Calculated properties

Within GGA-PBEsol, GeSiTi2Y2 (No. 99) is found to have a unit cell volume of 120.9 Å³ and a number of formula units Z of 1.
PbHfO3 (R3c) was studied in r2SCAN+rVV10, where its unit cell volume (hexagonal axes, Z = 6) equals 420.6 Å³ and its volume per atom equals 14.02 Å³.
AlRhRuTa (No. 99) was studied in WC, where its unit cell volume equals 58.07 Å³ and its number of atoms in the cell equals 4.
ordered In0.6Al0.4Sb (No. 44) was studied in GGA-PBEsol, where its unit cell volume (20 atoms) equals 647.2 Å³.
Within r2SCAN meta-GGA, Ba3MgNb32O56 (No. 1) is found to have a unit cell volume (92 atoms) of 1151 Å³ and a volume per atom of 12.51 Å³.
WTiCSi (R3m) was studied in PET-OMAD-S (machine-learned potential), where its unit cell volume (hexagonal axes) equals 152.8 Å³ and its number of formula units Z equals 3.
Within r2SCAN meta-GGA, HfTi2As2 (P4/mbm) is found to have a unit cell volume of 168.9 Å³ and a number of formula units Z of 2.
Within r2SCAN+rVV10, Se3Zr (No. 11) is found to have a unit cell volume of 192.6 Å³ and a number of atoms in the cell of 8.
CsCl-type LaMg was studied in PET-OMat-S (machine-learned potential), where its unit cell volume equals 62.53 Å³ and its number of atoms in the cell equals 2.
C3Hf2Ti (No. 164) was studied in GGA-PBEsol, where its unit cell volume (6 atoms) equals 68.79 Å³.
Within BEEF-vdW, B2 RuV (No. 221) is found to have a unit cell volume of 27.28 Å³ and a number of formula units Z of 1.
As4Y3Zr (No. 65) was studied in r2SCAN meta-GGA, where its unit cell volume equals 373.6 Å³, its number of formula units Z equals 2 and its volume per atom equals 23.35 Å³.
Within r2SCAN meta-GGA, AsNiRh (No. 129) is found to have a unit cell volume (6 atoms) of 78.48 Å³.
LiO5SbSi (No. 15) was studied in r2SCAN meta-GGA, where its unit cell volume equals 370.9 Å³ and its number of atoms in the cell equals 32.
B2F2O3Sr (No. 4) was studied in r2SCAN meta-GGA, where its unit cell volume equals 158.4 Å³ and its number of atoms in the cell equals 16.
Within PET-OMAD-S (machine-learned potential), Ge3Lu3Ru2 (No. 63) is found to have a unit cell volume of 594.6 Å³ and a number of atoms in the cell of 32.
Within HSE06 hybrid DFT, AuNb (No. 51) is found to have a unit cell volume (4 atoms) of 68.70 Å³.
Within r2SCAN meta-GGA, TlNaZn3O4 (Cm) is found to have a unit cell volume of 249.4 Å³, a number of atoms in the cell of 18 and a volume per atom of 13.85 Å³.
Within DFT-LDA, B3InN2P2 (No. 25) is found to have a unit cell volume of 111.1 Å³ and a number of atoms in the cell of 8.
C2SiTi (No. 160) was studied in DFT-LDA, where its unit cell volume (hexagonal axes) equals 136.6 Å³ and its number of atoms in the cell equals 12.
TiMo2AlC2 (P63/mmc) was studied in GGA-PBEsol, where its unit cell volume equals 142.5 Å³ and its number of formula units Z equals 2.
Within GGA-PBEsol, Cd2Hg2SSe3 (No. 156) is found to have a unit cell volume (8 atoms) of 220.9 Å³ and a volume per atom of 27.61 Å³.
O6Pb2SbSc (No. 123) was studied in MACE-MPA-0 (machine-learned potential), where its unit cell volume (10 atoms) equals 138.4 Å³ and its volume per atom equals 13.84 Å³.
PaRb3Se6Sr2 (No. 12) was studied in r2SCAN+rVV10, where its unit cell volume equals 790.1 Å³ and its number of formula units Z equals 2.